First-principles data

With r2SCAN+rVV10 shifted to the HSE06 gap, we obtain for Rb3Ca2Br7 [I4/mmm] an ordinary refractive index at 589 nm of 1.70 and an index of refraction for c-polarized light (589 nm) of 1.71.
With r2SCANh, we obtain for Bi8GeSi7O28 [Cm] a calculated VBM–CBM gap of 3.39 eV.